crystal & symmetry & theory & result \\
\hline
cubic strontium hafnium oxide & Pm$\bar{3}$m, #221 & PBEsol & conventional cell volume (Z = 1) 68.57 Å³ \\
Cs4BaNa7 & P-3m1 & PBEsol & conventional cell volume (Z = 1) 648.0 Å³ \\
ordered AgBr$_{0.5}$I$_{0.5}$ & P4/mmm, #123 & r2SCAN0 & conventional cell volume (4 atoms) 106.3 Å³ \\
BaBe2(BO3)2 & C2 & r²SCAN & conventional cell volume 240.9 Å³; number of formula units Z 2 \\
CdSnS$_2$ & P4/mmm, #123 & HSE06 & conventional cell volume 89.07 Å³; number of formula units Z 1 \\
Sr$_{24}$NbW$_7$O$_{48}$ & P$\bar{1}$, #2 & r2SCANh & conventional cell volume 1142 Å³; number of formula units Z 1; volume per atom 14.27 Å³ \\
AcSCl & Pnma, #62 & r2SCAN+rVV10 & conventional cell volume (12 atoms) 348.5 Å³ \\
SiO2 & Pna21 & non-SCC DFTB (tight binding) & conventional cell volume (12 atoms) 167.2 Å³; volume per atom 13.94 Å³ \\
TiRh & P4/mmm, #123 & r²SCAN & conventional cell volume (Z = 1) 29.52 Å³; volume per atom 14.76 Å³ \\
Hf$_2$TiSnZn$_2$N$_2$ & Amm2, #38 & SOGGA11 & conventional cell volume 249.5 Å³; number of atoms in the cell 16 \\
B2 FeCo & Pm$\bar{3}$m, #221 & PBE & conventional cell volume (Z = 1) 23.08 Å³; volume per atom 11.54 Å³ \\
Lu$_2$BiPO$_8$ & C2, #5 & PBEsol & conventional cell volume 280.9 Å³; number of atoms in the cell 24 \\
Sr$_3$Lu$_4$O$_9$ & R32, #155 & MACE-MPA-0+D3(BJ) (machine-learned potential) & conventional cell volume (hexagonal axes) 727.3 Å³; number of formula units Z 3 \\
Zr$_3$O & P6$_3$/mcm, #193 & r²SCAN & conventional cell volume (8 atoms) 146.6 Å³ \\
ordered In$_{0.5}$Al$_{1.5}$O$_3$ & Cm, #8 & PBE & conventional cell volume (20 atoms) 221.2 Å³; volume per atom 11.06 Å³ \\
SnMg & Fm$\bar{3}$m, #225 & PET-OMat-S (machine-learned potential) & conventional cell volume (Z = 4) 215.7 Å³ \\